First-principles data

1. ScCdNi$_4$ (F-43m): WC average DOS within approximately ±0.2 eV of the Fermi level 0.692 states/eV per atom
2. EuGdPd$_2$P$_2$ (P6$_3$/mmc): r2SCAN meta-GGA modulus of rigidity 45 GPa, modulus of elasticity 117 GPa
3. Fr2TaPo3O12 (R-3m): r2SCAN meta-GGA V$_{zz}$ at the Fr nucleus -0.88 ×10²¹ V/m², EFG asymmetry (Fr) 0.00, V$_{zz}$ at the Ta nucleus -5.43 ×10²¹ V/m², EFG asymmetry (Ta) 0.00, Ta quadrupolar coupling magnitude 416 MHz, highest NQR transition frequency for Ta 89.2 MHz
4. Ti$_2$Mn$_3$Ge (R-3m): r2SCAN meta-GGA ΔE$_f$ -0.27 eV/atom
5. K$_3$Hg$_{11}$ (Immm): r2SCAN meta-GGA per-atom electron population of the occupied K(3p) states 6.0, occupied K 3p band centre relative to E$_F$ -15.35 eV, per-atom electron population of the occupied Hg(5d) states 10, occupied Hg 5d band centre relative to E$_F$ -7.42 eV
6. CaYRhGa (Amm2): BEEF-vdW average DOS within approximately ±0.2 eV of the Fermi level 0.697 states/eV per atom, average Fermi velocity 3.583 10⁵ m/s
7. Y$_3$ScC$_2$Se$_2$ (P3m1): r2SCAN meta-GGA ΔE$_f$ -1.37 eV/atom
8. BiGaF8 (C2/m), (001) surface: r2SCAN+rVV10 surface ionization potential (semilocal DFT) 11.00 eV, surface semilocal EA 7.64 eV